NbO4V in Pbcn
functional: HSE06
total magnetic moment: 1.00 μB/formula unit

Hf4H in P3m1
functional: r²SCAN
total magnetic moment per formula unit: 0.41 μB

GeTa2Te4 in Pnnm
functional: r²SCAN+rVV10
net magnetic moment: 0.00 μB/formula unit

CoFe3Ni6Pt2 in Pm
functional: r²SCAN+rVV10
remark: another spin order may be lower
magnetic moment per formula unit: 15.78 μB

half-Heusler CoGeV
functional: r²SCAN
magnetic moment: 0.00 μB/formula unit

AgSnTe2 in I4_1/amd
functional: PBE
total spin moment: 0.00 μB per formula unit

AgTaS3 in Cmcm
functional: r²SCAN+rVV10
total magnetic moment: 0.00 μB per formula unit

DyRh2Si2 in I4/mmm
functional: MGGAC
remark: other calculations of this phase find no net moment
total magnetic moment: 4.87 μB/formula unit

CuOsO4 in Cmmm
functional: r²SCAN
magnetic moment per formula unit: 0.00 μB

Ga3Ni8Ti in Pm
functional: r²SCAN
magnetic moment: 0.00 μB/formula unit

CoRh3Ru3Ti in Pmm2
functional: PBEsol
remark: another spin order may be lower
total magnetic moment: 1.13 μB per formula unit

CaNiO2 in R-3m
functional: r²SCAN+U
total magnetic moment: 0.00 μB/formula unit